Calculated properties

| Crystal | Space group | Theory | Result |
|---|---|---|---|
| P₂RbSb | #227 | PBEsol | unit cell volume 1533 Å³; number of atoms in the cell 32 |
| CdPd₃ | #221 | rev-vdW-DF2 | unit cell volume (4 atoms) 64.59 Å³ |
| Cl₄O₃Ta₂ | #12 | r²SCAN+rVV10 | unit cell volume 820.1 Å³; number of atoms in the cell 36; volume per atom 22.78 Å³ |
| CrF2 | I41/a | r²SCAN+U+rVV10 | volume of the unit cell 317.8 Å³; number of atoms in the cell 24 |
| Ag₄Ba₃Sn₂ | #12 | PET-OMat-S (machine-learned potential) | unit-cell volume 585.3 Å³; number of atoms in the cell 18 |
| Nb2WCN2 | Pm | LDA | volume of the conventional unit cell (Z = 1) 62.78 Å³ |
| F₆TaTl | #166 | HSE06 | unit cell volume (hexagonal axes) 456.1 Å³; number of atoms in the cell 24; volume per atom 19.00 Å³ |
| bcc columbium | - | r2SCAN | volume of the unit cell (2 atoms) 36.05 Å³; volume per atom 18.03 Å³ |